{"formula": "Ba6Na2Pd", "sg": "Fm-3m, #225", "case": "start: r²SCAN", "xc": "G₀W₀@r2SCAN", "lifetime of electrons at 2 eV by G0W0 [fs]": 2.2, "inelastic mean free path of electrons at 2 eV by G0W0 [nm]": 0.5, "inelastic mean free path of electrons at 5 eV by G0W0 [nm]": 0.2}
{"formula": "MgZn2Br6·6H2O", "sg": "Immm", "xc": "r2SCAN+rVV10", "electron effective mass [electron masses]": 0.40}